Calculations on a V_{Ga}^{×} center (site 1 of 5) in Ga5AlP5As [P3m1] (supercell size: 48 atoms) with r²SCAN yield a mean radial displacement of the defect's first coordination shell (positive outward) of -0.027 Å and a maximum host-atom displacement of 0.048 Å.
With r²SCAN, we obtain for a V_{Au}^{×} center in LiLa2AuO2Se2 [P-4m2] (supercell size: 32 atoms) a mean radial displacement of the defect's first coordination shell (positive outward) of -0.097 Å and a maximum host-atom displacement of 0.159 Å.
Calculations on a v_{Si}^{×} center (site 1 of 3) in VRu4Si3 [P4/mmm] (supercell size: 32 atoms) with r²SCAN yield a mean radial displacement of the defect's first coordination shell (positive outward) of 0.032 Å and a maximum host-atom displacement of 0.080 Å.
With r²SCAN, we obtain for a neutral Al vacancy (next to 6 Al and 6 Cu) in NiCu2Al2 [R3m] (35-atom cell) a mean radial displacement of the defect's first coordination shell (positive outward) of -0.016 Å and a maximum host-atom displacement of 0.057 Å.
Calculations on a V_{Au}^{×} center in Sc5Rh2Au [Fmmm] (supercell size: 32 atoms) with r²SCAN yield a mean radial displacement of the defect's first coordination shell (positive outward) of 0.055 Å and a maximum host-atom displacement of 0.222 Å.
Calculations on neutral vanadium on the Pt site (site 5 of 5) in VMoPt14 [P4/mmm] (supercell size: 32 atoms) with r²SCAN yield a mean radial displacement of the defect's first coordination shell (positive outward) of -0.043 Å and a maximum host-atom displacement of 0.112 Å.
Calculations on a V_{Hf}^{×} center in Ba2HfTe4 [P21/m] (supercell size: 28 atoms) with r²SCAN yield a mean radial displacement of the defect's first coordination shell (positive outward) of -0.385 Å and a maximum host-atom displacement of 0.638 Å.
With r²SCAN, we obtain for a neutral Ti vacancy in TiRh2Si [I4/mmm] (32-atom cell) a mean radial displacement of the defect's first coordination shell (positive outward) of -0.030 Å and a maximum host-atom displacement of 0.111 Å.
Calculations on a V_{Se}^{×} center (site 1 of 2) in Y2Se3 [C2/m] (supercell size: 30 atoms) with r²SCAN yield a mean radial displacement of the defect's first coordination shell (positive outward) of 0.126 Å and a maximum host-atom displacement of 0.215 Å.
Calculations on a Zn_{Mg}^{×} center in SrMgPt2Zn [I-4m2] (supercell size: 25 atoms) with r²SCAN yield a mean radial displacement of the defect's first coordination shell (positive outward) of -0.023 Å and a maximum host-atom displacement of 0.061 Å.
With r²SCAN, we obtain for a neutral O vacancy in Ru2BiO6 [P-31m] (27-atom cell) a mean radial displacement of the defect's first coordination shell (positive outward) of -0.116 Å and a maximum host-atom displacement of 0.282 Å.
With HSE06, we obtain for a neutral N vacancy (2-fold site) in BaN3Cl [P21/m] (30-atom cell) a mean radial displacement of the defect's first coordination shell (positive outward) of -0.591 Å and a maximum host-atom displacement of 0.742 Å.
Calculations on a Zr_{Hf}^{×} center (next to 9 Hf and 5 Pd) in Hf3ZrPd2 [P4mm] (supercell size: 24 atoms) with r²SCAN yield a mean radial displacement of the defect's first coordination shell (positive outward) of 0.011 Å and a maximum host-atom displacement of 0.030 Å.
Calculations on a V_{Fe}^{×} center (site 2 of 2) in Fe4PtPd3 [Pmma] (supercell size: 32 atoms) with PBEsol yield a mean radial displacement of the defect's first coordination shell (positive outward) of -0.011 Å and a maximum host-atom displacement of 0.133 Å.
With r²SCAN, we obtain for a Si_{Co}^{×} center in ThCr2Si2-type LaCo2Si2 (supercell size: 25 atoms) a mean radial displacement of the defect's first coordination shell (positive outward) of 0.112 Å and a maximum host-atom displacement of 0.119 Å.
With r²SCAN, we obtain for a V_{Ge}^{×} center in MgLaPtGe2 [I-4m2] (supercell size: 25 atoms) a mean radial displacement of the defect's first coordination shell (positive outward) of -0.213 Å and a maximum host-atom displacement of 0.617 Å.